First-principles data

Task: estimate the r2SCAN meta-GGA result for orthorhombic Cu₂SrZn₅ (Immm).
Answer: hull distance 77 meV per atom, atomization energy per atom 2.25 eV atom⁻¹, D(E_F) 0.41 per eV per atom, γ_band 7.68 mJ/(mol K²) and mass density 6.51 g/cm³

Task: estimate the r2SCAN meta-GGA result for rhombohedral Ca₂Mn₂Ni₁₅ (R3̄m).
Answer: hull distance 34 meV per atom, atomization energy per atom 4.33 eV atom⁻¹, D(E_F) 0.94 per eV per atom, γ_band 42.2 mJ/(mol K²) and mass density 7.37 g/cm³

Q: What does r2SCAN meta-GGA give for cubic Co₇Cr (Fm3̄m)?
A: The hull distance is 128 meV per atom, the atomization energy per atom is 4.44 eV atom⁻¹, the D(E_F) is 0.94 per eV per atom, the γ_band is 17.76 mJ/(mol K²) and the mass density is 8.70 g/cm³.

Q: What does r2SCAN meta-GGA give for ZrPt (Cmcm)?
A: The hull distance is 0.0 meV per atom, the atomization energy per atom is 6.89 eV atom⁻¹, the D(E_F) is 0.38 per eV per atom, the γ_band is 1.78 mJ/(mol K²), the mass density is 12.42 g/cm³ and the DFT+SOC formation energy is -1.199 eV atom⁻¹.
As measured, ZrPt (Cmcm) has a formation enthalpy of -190 kJ/mol.

Q: What does r2SCAN meta-GGA give for Rb2AgHg (P21/m)?
A: The hull distance is 22 meV per atom, the atomization energy per atom is 1.31 eV atom⁻¹, the D(E_F) is 0.41 per eV per atom, the γ_band is 3.92 mJ/(mol K²), the mass density is 4.77 g/cm³ and the DFT+SOC formation energy is -0.113 eV atom⁻¹.

Task: estimate the r2SCAN meta-GGA result for orthorhombic B₂Co₅Nd₂ (Cmcm).
Answer: hull distance 93 meV per atom, D(E_F) 0.54 per eV per atom, γ_band 11.43 mJ/(mol K²), mass density 8.64 g/cm³ and net magnetic moment excluding 4f moments 1.58 μB per formula unit

Q: What does r2SCAN meta-GGA give for orthorhombic GeMgMn (Pnma)?
A: The hull distance is 36 meV per atom, the atomization energy per atom is 3.21 eV atom⁻¹, the D(E_F) is 0.18 per eV per atom, the γ_band is 1.29 mJ/(mol K²) and the mass density is 4.81 g/cm³.

Task: estimate the r2SCAN meta-GGA result for Ba4Bi3InO12 (Im-3m).
Answer: hull distance 13 meV per atom, atomization energy per atom 4.63 eV atom⁻¹, D(E_F) 0.08 per eV per atom, γ_band 4.0 mJ/(mol K²), mass density 7.73 g/cm³ and DFT+SOC formation energy -1.980 eV atom⁻¹

Q: What does r2SCAN meta-GGA give for orthorhombic CCo₂Nd₂Si (Immm)?
A: The hull distance is 0.0 meV per atom, the D(E_F) is 0.35 per eV per atom, the γ_band is 4.92 mJ/(mol K²), the mass density is 6.97 g/cm³ and the net magnetic moment excluding 4f moments is 0.00 μB per formula unit.

Task: estimate the r2SCAN meta-GGA result for orthorhombic Hf₆VZn₅ (Cmmm).
Answer: hull distance 15 meV per atom, atomization energy per atom 4.38 eV atom⁻¹, D(E_F) 0.48 per eV per atom, γ_band 13.7 mJ/(mol K²), mass density 11.23 g/cm³ and DFT+SOC formation energy -0.201 eV atom⁻¹

Task: estimate the r2SCAN meta-GGA result for ScNiRhCu (Pmmm).
Answer: hull distance 56 meV per atom, atomization energy per atom 4.99 eV atom⁻¹, D(E_F) 0.58 per eV per atom, γ_band 5.44 mJ/(mol K²) and mass density 8.28 g/cm³

Q: What does r2SCAN meta-GGA give for rhombohedral Hf₂MgRh₄Zn (R3̄m)?
A: The hull distance is 3 meV per atom, the atomization energy per atom is 5.61 eV atom⁻¹, the D(E_F) is 0.17 per eV per atom, the γ_band is 3.28 mJ/(mol K²), the mass density is 11.52 g/cm³ and the DFT+SOC formation energy is -0.904 eV atom⁻¹.

Q: What does r2SCAN meta-GGA give for Cu2GaAl3 (P-4m2)?
A: The hull distance is 3 meV per atom, the atomization energy per atom is 3.75 eV atom⁻¹, the D(E_F) is 0.27 per eV per atom, the γ_band is 3.78 mJ/(mol K²) and the mass density is 4.91 g/cm³.

Q: What does r2SCAN meta-GGA give for NiRhCu2 (P4mm)?
A: The hull distance is 40 meV per atom, the atomization energy per atom is 4.43 eV atom⁻¹, the D(E_F) is 0.59 per eV per atom, the γ_band is 5.52 mJ/(mol K²) and the mass density is 10.04 g/cm³.

Q: What does r2SCAN meta-GGA give for hexagonal Mg₃Zn₄ (P6₃/m)?
A: The hull distance is 99 meV per atom, the atomization energy per atom is 1.62 eV atom⁻¹, the D(E_F) is 0.24 per eV per atom, the γ_band is 3.99 mJ/(mol K²) and the mass density is 4.68 g/cm³.

Task: estimate the r2SCAN meta-GGA result for tetragonal Au₂GeLaZn (I4̄m2).
Answer: hull distance 57 meV per atom, atomization energy per atom 3.85 eV atom⁻¹, D(E_F) 0.41 per eV per atom, γ_band 4.80 mJ/(mol K²), mass density 10.61 g/cm³ and DFT+SOC formation energy -0.647 eV atom⁻¹

Q: What does r2SCAN meta-GGA give for Y2In (Pnma)?
A: The hull distance is 9 meV per atom, the atomization energy per atom is 4.03 eV atom⁻¹, the D(E_F) is 0.73 per eV per atom, the γ_band is 5.16 mJ/(mol K²) and the mass density is 5.61 g/cm³.

Task: estimate the r2SCAN meta-GGA result for monoclinic CFe₂Ge₂Hf₂ (C2/m).
Answer: hull distance 129 meV per atom, atomization energy per atom 5.78 eV atom⁻¹, D(E_F) 0.27 per eV per atom, γ_band 4.34 mJ/(mol K²), mass density 10.3 g/cm³ and DFT+SOC formation energy -0.436 eV atom⁻¹

Q: What does r2SCAN meta-GGA give for orthorhombic CaRu₂ (Cmcm)?
A: The hull distance is 68 meV per atom, the atomization energy per atom is 4.82 eV atom⁻¹, the D(E_F) is 1.03 per eV per atom, the γ_band is 7.29 mJ/(mol K²) and the mass density is 7.61 g/cm³.

Task: estimate the r2SCAN+rVV10 result for trigonal CSSeTa₂ (P3m1).
Answer: hull distance 6 meV per atom, atomization energy per atom 7.03 eV atom⁻¹, D(E_F) 0.19 per eV per atom, γ_band 2.25 mJ/(mol K²), mass density 9.70 g/cm³ and DFT+SOC formation energy -0.994 eV atom⁻¹

Task: estimate the r2SCAN meta-GGA result for tetragonal AgGe₂Y₂ (P4/mbm).
Answer: hull distance 47 meV per atom, atomization energy per atom 4.55 eV atom⁻¹, D(E_F) 0.48 per eV per atom, γ_band 5.70 mJ/(mol K²) and mass density 6.59 g/cm³

Q: What does r2SCAN meta-GGA give for VRh3Pt12 (P4/mmm)?
A: The hull distance is 32 meV per atom, the atomization energy per atom is 5.72 eV atom⁻¹, the D(E_F) is 1.36 per eV per atom, the γ_band is 51.4 mJ/(mol K²), the mass density is 18.83 g/cm³ and the DFT+SOC formation energy is -0.146 eV atom⁻¹.

Q: What does r2SCAN meta-GGA give for rhombohedral AgAuZn₆ (R3̄)?
A: The hull distance is 35 meV per atom, the atomization energy per atom is 1.97 eV atom⁻¹, the D(E_F) is 0.23 per eV per atom, the γ_band is 4.24 mJ/(mol K²), the mass density is 9.57 g/cm³ and the DFT+SOC formation energy is -0.079 eV atom⁻¹.

Task: estimate the r2SCAN meta-GGA result for tetragonal Fe₄Mn₃ (I4/mmm).
Answer: hull distance 62 meV per atom, atomization energy per atom 3.99 eV atom⁻¹, D(E_F) 0.75 per eV per atom, γ_band 12.32 mJ/(mol K²) and mass density 7.29 g/cm³

Task: estimate the r2SCAN meta-GGA result for tetragonal IrMg₅Pt₄ (P4/mmm).
Answer: hull distance 26 meV per atom, atomization energy per atom 4.62 eV atom⁻¹, D(E_F) 0.30 per eV per atom, γ_band 7.1 mJ/(mol K²), mass density 11.91 g/cm³ and DFT+SOC formation energy -0.745 eV atom⁻¹

Task: estimate the r2SCAN meta-GGA result for cubic FeGaRhTi (F4̄3m).
Answer: hull distance 24 meV per atom, atomization energy per atom 5.00 eV atom⁻¹, D(E_F) 0.05 per eV per atom, γ_band 0.48 mJ/(mol K²) and mass density 8.74 g/cm³

Task: estimate the r2SCAN meta-GGA result for orthorhombic Ag₃Ba₃Pt₂ (Cmcm).
Answer: hull distance 52 meV per atom, atomization energy per atom 3.77 eV atom⁻¹, D(E_F) 0.27 per eV per atom, γ_band 5.20 mJ/(mol K²), mass density 7.92 g/cm³ and DFT+SOC formation energy -0.477 eV atom⁻¹

Q: What does r2SCAN+rVV10 give for monoclinic Bi₃CaS₆ (P2₁/m)?
A: The hull distance is 101 meV per atom, the atomization energy per atom is 3.57 eV atom⁻¹, the D(E_F) is 0.33 per eV per atom, the γ_band is 7.7 mJ/(mol K²), the mass density is 5.69 g/cm³ and the DFT+SOC formation energy is -0.638 eV atom⁻¹.

Task: estimate the r2SCAN meta-GGA result for TiNiGe2 (P4/nmm).
Answer: hull distance 122 meV per atom, atomization energy per atom 4.71 eV atom⁻¹, D(E_F) 0.63 per eV per atom, γ_band 5.92 mJ/(mol K²) and mass density 7.21 g/cm³

Q: What does r2SCAN meta-GGA give for hexagonal Ag₃GaMg₃Zn₂ (P6̄2m)?
A: The hull distance is 76 meV per atom, the atomization energy per atom is 2.26 eV atom⁻¹, the D(E_F) is 0.27 per eV per atom, the γ_band is 5.85 mJ/(mol K²) and the mass density is 6.45 g/cm³.

Q: What does r2SCAN meta-GGA give for tetragonal CmIn (P4/mmm)?
A: The hull distance is 0.0 meV per atom, the atomization energy per atom is 3.61 eV atom⁻¹, the D(E_F) is 0.66 per eV per atom, the γ_band is 1.88 ×10⁻⁴ k_B/K per atom, the mass density is 11.01 g/cm³ and the net magnetisation is 0.00 μB per formula unit.

Q: What does r2SCAN meta-GGA give for tetragonal NbNi₄Zn₅ (P4/mmm)?
A: The hull distance is 42 meV per atom, the atomization energy per atom is 3.45 eV atom⁻¹, the D(E_F) is 0.51 per eV per atom, the γ_band is 12.0 mJ/(mol K²) and the mass density is 8.75 g/cm³.